DFT results

[the RPA on formation and cohesion (on r2SCAN's orbitals)] orthorhombic Ga2Te3 [Imm2]: formation energy E_f at the RPA level = -0.40 eV/atom, cohesive energy in the random-phase approximation = 2.82 eV/atom; vs experiment: Ga2Te3 (F-43m): cohesive energy = 3.04 eV per atom (heats of formation); Ga2Te3 (α, F-43m): formation enthalpy = -239 kJ/mol, or -0.495 eV/atom